Simulation summary

Within r2SCAN+U, Lu2MgFeO6 (P-1) is found to have an E_f of -2.91 eV/atom.
Within DFT (PBEsol), ScNbMoGa (P4mm) (-0.5% biaxial strain in the (110) plane) is found to have a softest optical mode frequency at q = 0 (negative if unstable) of 125.9 cm⁻¹.
Within HSE06 + spin-orbit coupling, electrons in θ-Al2O3 (C2/m) is found to have a maximum S²σ/τ at room temperature of 2.6 ×10¹⁰ W/(m K² s), a maximum S²σ/τ at 600 K of 7.2 ×10¹⁰ W/(m K² s) and a maximum S²σ/τ at 900 K of 13 ×10¹⁰ W/(m K² s).
Within DFT (r2SCAN), Au substituting for Ag (site 1 of 2) in Ag2CuAsS4 (I-4) (1 in 8) is found to have a calculated widest band gap in the vicinity of the Fermi level of 0.586 eV and a calculated ε(lowest unoccupied) − ε(highest occupied) of 0.472 eV.
Within r2SCAN+rVV10, Mn3TeO6 (manganese orthotellurate) (R-3) is found to have a reflectance at 589 nm of 13.22 %, a real part of the complex refractive index at 589 nm of 2.135, an extinction coefficient at 589 nm of 0.107, a real part of the complex refractive index at 193 nm of 2.454 and an extinction coefficient at 193 nm of 0.733.
Within DFT (r2SCAN), HfCuSiAs (P4/nmm) is found to have a resistivity × MFP, worst axis of 70.8 ×10⁻¹⁶ Ω m².
Within MGGAC, ordered Hf0.5Ti0.5Zr2Si2 (P4/m) (+2% biaxial strain in the (001) plane) is found to have a calculated E_gap of 0.00 eV.
YCu2 (Imma) was studied in DFT (r2SCAN), where its imaginary part of the dielectric constant due to interband transitions at 0.5 eV equals 99, its imaginary part of the dielectric constant due to interband transitions at 0.75 eV equals 63, its imaginary part of the dielectric constant due to interband transitions at 1 eV equals 43, its imaginary part of the dielectric constant due to interband transitions at 1.25 eV equals 30, its imaginary part of the dielectric constant due to interband transitions at 1.5 eV equals 23 and its imaginary part of the dielectric constant due to interband transitions at 2 eV equals 11.
Within r2SCAN+rVV10 with HSE06 band edges, an interstitial hydrogen atom in tetradymite (Bi2Te2S) (R-3m) (in the growth that favours it most) is found to have an E_form (EF at midgap) of 1.37 eV.
Sr3Ga2O6 (R-3) was studied in hybrid DFT (HSE06), where its V/N equals 16.2 A^3/atom.
A chemically disordered alloy of (BixLa1−x)2O2Te (x = 0.25) (I4/mmm) was studied in DFT (r2SCAN), where its mixing energy equals 4.9 meV atom⁻¹, its solid-solution interaction parameter W equals 0.065 eV per shared site, its crystal density equals 7.15 g/cm3 and its excess volume relative to Vegard's law equals 0.1 %.
Within r2SCAN + spin-orbit coupling, electrons as charge carriers in Mg2HgTe3 (Cc) is found to have a S (900 K, doping 1e+18 cm⁻³) of -454 uV/K, a S (900 K, doping 1e+19 cm⁻³) of -268 uV/K and a S (900 K, doping 1e+20 cm⁻³) of -148 uV/K.
Within DFT (r2SCAN), KCaAl2F9 (C2221) is found to have an average Bader charge of K of 0.92 e, an average Bader charge of Ca of 1.71 e, an average Bader charge of Al of 2.64 e and an average Bader charge of F of -0.88 e.
Within DFT (PBEsol), PbSnO3 (lead metastannate) (P4mm) (remark: doubtful) is found to have an orientationally averaged effective hole mass (harmonic average) of 1.668 mₑ.
ordered HgBr1.5I0.5 (Cm) (at 1 GPa) was studied in BEEF-vdW, where its V/N equals 36.4 A^3/atom.
NbAsO5 (niobium oxide arsenate) (P4/n) was studied in PET-OMat-S (machine-learned potential), where its V/N equals 13.4 A^3/atom.
Within PET-MAD-S 1.6 (machine-learned potential), ordered SrAgSi0.5Ge0.5 (P4mm) is found to have a single-crystal elastic constant C44 of 31.41 GPa, a ν_VRH of 0.270, a polycrystalline longitudinal sound velocity of 3.889 km s⁻¹, a speed of sound (shear waves, polycrystal) of 2.184 km s⁻¹ and a ΘD (elastic) of 248.4 K.
ordered Sc0.5Ga0.125Al0.375N (R3m) was studied in hybrid DFT (HSE06), where its V/N equals 9.9 A^3/atom.
Within DFT (r2SCAN), SrCu3Hf4O12 (Im-3) is found to have an electron band mass of 4.70 mₑ.
Nitrogen substituting for selenium in SrCu2GeSe4 (Ama2) (site 4b at 0.25 0.05 0.25, in the growth that favours it most) was studied in r2SCAN with HSE06 band edges (remark: further charges may be stable), where its E_form at the VBM (q = 0) equals 3.13 eV and its E_form at the VBM (q = -1) equals 3.46 eV.
Within DFT (r2SCAN), Y6InSe3S2 (C2/m) is found to have a hyperbolic window width of 0.00 eV and a mean ε2 over 800–2500 nm (interband only, no Drude term) of 21.
Within DFT (r2SCAN), Mg2GaSn2 (Cmc21) is found to have a Ga-4s N(EF) per eV per Ga atom of 0.13, a Ga-4p N(EF) per eV per Ga atom of 0.26, a Sn-5s N(EF) per eV per Sn atom of 0.048 and a Sn-5p N(EF) per eV per Sn atom of 0.41.
MoO(SO4) (P4/n) was studied in DFT (r2SCAN), where its net magnetization equals 0.00 Bohr magnetons per atom.
Within DFT (r2SCAN), Na3PaNp2S6 (C2/m) is found to have a Fermi-level DOS including spin-orbit effects of 0.47 per eV per atom.